Computed values

Crystal & Functional & Full-QHA orientation-averaged linear expansion coefficient α$_L$ at 300 K with the HSE06 hybrid functional [×10⁻⁶ K⁻¹] & experiment \\
\hline
AlAs & fully quasi-harmonic phonons in HSE06 (with r2SCAN's k-mesh correction) & 4.1 & linear thermal expansion coefficient 5.2 10⁻⁶/K (300 K) \\